Calculated properties

## CoCuAl$_2$ (Cmme, orthorhombic)
PET-OMAD-S (machine-learned potential) results
unit cell volume: 194.1 Å³
number of formula units Z: 4

## Cu3Au-type HfPt$_3$
HSE results
unit cell volume: 64.06 Å³
number of formula units Z: 1